Tl2MoCl6 (I4/mmm) was studied in r2SCAN+U+rVV10, where its shortest Mo–Cl distance equals 2.37 angstrom and its shortest Tl–Cl distance equals 3.40 angstrom. Mn2Pd5Sb (Pbam) was studied in DFT (r2SCAN), where its shortest Mn–Pd distance equals 2.67 angstrom and its shortest Pd–Sb distance equals 2.68 angstrom.